With r²SCAN, we obtain for Pd8NiPt (space group Cmmm) (remark: doubtful) a unit cell volume of 292.4 Å³, a number of formula units Z of 2 and a volume per atom of 14.62 Å³.
Calculations on Pd5Sn (space group C2) with HSE06 yield a cell volume V of 187.4 Å³, a number of formula units Z of 2 and a volume per atom of 15.62 Å³.
With WC, we obtain for KLiZrF6 (space group P312) a cell volume V of 147.4 Å³ and a number of atoms in the cell of 9.
Calculations on LaAc4Ni2Pd2In (space group P2/m) with r²SCAN yield a volume of the conventional unit cell (Z = 1) of 275.1 Å³ and a volume per atom of 27.51 Å³.
Calculations on Ti8Sn15WO48 (space group Cmm2) with HSE06 yield a cell volume V (Z = 2) of 1647 Å³.
Calculations on Mg3Rh (space group P4/mmm) with r²SCAN yield a volume of the conventional unit cell of 73.16 Å³ and a number of atoms in the cell of 4.
With r²SCAN, we obtain for Sr3MoO6 (space group P21/c) a unit cell volume of 869.4 Å³, a number of atoms in the cell of 60 and a volume per atom of 14.49 Å³.
With rMS-RPBEl, we obtain for gamma′-AlPt3 a volume of the unit cell of 58.02 Å³, a number of atoms in the cell of 4 and a volume per atom of 14.51 Å³.
With PBEsol, we obtain for V3Mn3C (space group Fd-3m) a volume of the unit cell of 1217 Å³, a number of formula units Z of 16 and a volume per atom of 10.87 Å³.
Calculations on NaAlSiSe4 (space group I-4) with AM05 yield a cell volume V of 370.9 Å³ and a number of formula units Z of 2.
Calculations on Y2Pd6B (space group R-3m) with PBEsol yield a unit cell volume (hexagonal axes, 27 atoms) of 426.0 Å³.
Calculations on Hg3Tl2S2 (space group Cmmm) with r²SCAN+rVV10 yield a volume of the unit cell (Z = 2) of 422.0 Å³.
With rev-vdW-DF2, we obtain for Zr2Sn3MoSe12 (space group P312) a conventional cell volume of 451.5 Å³ and a number of atoms in the cell of 18.
Calculations on Ba2MgGa3 (space group Cm) with r²SCAN yield a cell volume of 332.3 Å³ and a number of formula units Z of 2.
With r²SCAN, we obtain for RuRh2Ga3 (space group P4/mmm) a volume of the conventional unit cell of 80.94 Å³ and a number of formula units Z of 1.
With PBE+U, we obtain for CrSO4F (space group C2/c) a unit-cell volume (Z = 4) of 342.2 Å³ and a volume per atom of 12.22 Å³.
With MS2, we obtain for Sr7Nb2O12 (space group P2/c) a cell volume V of 649.7 Å³ and a number of atoms in the cell of 42.
With revPBE, we obtain for face-centered cubic nickel a conventional cell volume of 44.41 Å³, a number of atoms in the cell of 4 and a volume per atom of 11.10 Å³.
With PET-OMat-S (machine-learned potential), we obtain for Ni6Au3ZnCu2 (space group C2/m) a unit cell volume of 310.1 Å³ and a number of formula units Z of 2.
With r²SCAN, we obtain for Tb4PtGa12 (space group Im-3m) a unit cell volume (34 atoms) of 629.3 Å³.
With PBE, we obtain for Ti2MnB6 (space group R-3m) a unit cell volume (hexagonal axes, Z = 3) of 225.2 Å³.
Calculations on BiSb2Se5 (space group P21/m) with r²SCAN+rVV10 yield a conventional cell volume of 912.3 Å³ and a number of atoms in the cell of 32.
With r²SCAN, we obtain for AgPS3 (space group C2/m) a unit cell volume of 445.4 Å³, a number of formula units Z of 4 and a volume per atom of 22.27 Å³.
With r²SCAN, we obtain for Sc3MgN (space group Pm-3m) a cell volume V (5 atoms) of 91.85 Å³ and a volume per atom of 18.37 Å³.